Calculations on Mn2TeO6 (space group P42/mnm) with r2SCAN meta-GGA yield a K0 of 178 GPa. With r2SCAN meta-GGA, we obtain for Ni3AuAs8 (nickel gold arsenide) (space group R-3, no. 148) a K0 of 121 GPa. Calculations on Tl3W2Cl9 (thallium tungsten chloride) (space group P63/mmc, no. 194) with r2SCAN+U+rVV10 yield a K0 of 22 GPa. Calculations on Y2InN3 (yttrium indium nitride) (space group Immm, no. 71) with r2SCAN meta-GGA yield a K0 of 170 GPa. Calculations on Ta3AuN (tantalum gold nitride) (space group Cmcm, no. 63) with r2SCAN meta-GGA yield a K0 of 245 GPa. Calculations on TiCuAl2 intermetallic (space group P4/mmm, no. 123) with DFT (PBEsol) yield a K0 of 126 GPa. With r2SCAN meta-GGA, we obtain for Sc6CrS8 (scandium chromium sulfide) (space group I4/mmm, no. 139) a K0 of 94 GPa. With r2SCAN meta-GGA, we obtain for Cu2V2Mo7S18 (space group C2/m) a K0 of 68 GPa.